Cl incorporated on the O site (ClO) in amorphous La–Al–O (20 at.% La, 20 at.% Al and 60 at.% O) was studied in HSE06 (remark: this method missed its lab check; a learned potential made the glass; only 2 of 6 sites gave a value), where its σ of the vertical level E − E$_{V}$ over sites, q = 0 → +1 equals 0.86 eV.
Fe incorporated on the Si site (FeSi) in amorphous Si–N–O (40 at.% Si, 40 at.% N and 20 at.% O) was studied in HSE06 (remark: this method missed its lab check in oxides; a learned potential made the glass), where its σ of the vertical level E − E$_{V}$ over sites, q = 0 → -1 equals 0.33 eV, its σ of the vertical level E − E$_{V}$ over sites, q = -1 → -2 equals 0.46 eV and its σ of the vertical level E − E$_{V}$ over sites, q = -2 → -1 equals 0.61 eV.
Within HSE06, Sb incorporated on the Si site (SbSi) in amorphous Hf–Si–O (16.7 at.% Hf, 16.7 at.% Si and 66.7 at.% O) (remark: this method missed its lab check; a learned potential made the glass) is found to have a σ of the vertical level E − E$_{V}$ over sites, q = +1 → 0 of 0.14 eV, a σ of the vertical level E − E$_{V}$ over sites, q = 0 → +1 of 0.17 eV, a σ of the vertical level E − E$_{V}$ over sites, q = 0 → -1 of 0.85 eV and a σ of the vertical level E − E$_{V}$ over sites, q = -1 → 0 of 0.49 eV.
Within HSE06, P incorporated on the Ge site (PGe) in amorphous Ge–O (33.3 at.% Ge and 66.7 at.% O) (remark: this method missed its lab check; a learned potential made the glass; only 2 of 6 sites gave a value) is found to have a σ of the vertical level E − E$_{V}$ over sites, q = 0 → +1 of 0.34 eV and a σ of the vertical level E − E$_{V}$ over sites, q = 0 → -1 of 0.30 eV.